DFT results

Crystal & Symmetry & Method & Remark & Result \\
\hline
Zr$_5$Si$_3$–4H-SiC(000-1) interface & - & r2SCAN with HSE06 band edges & this method failed its lab check & Schottky barrier Φ$_n$ 1.00 eV; Schottky barrier Φ$_p$ 2.13 eV \\
YNbGa & P4/nmm & r2SCAN meta-GGA & - & elastic modulus c$_{11}$ 128 GPa; elastic modulus c$_{12}$ 113 GPa; elastic modulus c$_{13}$ 44.9 GPa; elastic modulus c$_{33}$ 141 GPa; elastic modulus c$_{44}$ 55.3 GPa; elastic modulus c$_{66}$ 82.3 GPa \\